First-principles data

formula	space group	method	result
Ti6AuZn	Fm-3m	r²SCAN	unit-cell volume 530.9 Å³; number of atoms in the cell 32
Ta2S5	C2/m	r2SCAN+rVV10	unit-cell volume 603.1 Å³; number of formula units Z 4
fluorite MgF2	Fm-3m	GGA-PBE	unit-cell volume 125.3 Å³; number of atoms in the cell 12
AlB2-type ZrB2	P6/mmm	TM	unit-cell volume (3 atoms) 30.39 Å³; volume per atom 10.13 Å³